crystal  symmetry  method  result
Ba2PdZn3Ge4  #115  r2SCAN  energy above the convex hull 63 meV per atom; crystal binding energy relative to isolated atoms 3.28 eV/atom; N(E_F) 0.37 per eV per atom; bare Sommerfeld coefficient 8.6 mJ/(mol K²); D_calc 6.69 g/cm^3
KTl4F12  #204  r2SCAN  energy above the convex hull 74 meV per atom; crystal binding energy relative to isolated atoms 3.26 eV/atom; N(E_F) 0.07 per eV per atom; bare Sommerfeld coefficient 2.7 mJ/(mol K²); D_calc 5.46 g/cm^3; DFT+SOC formation energy -2.061 eV/atom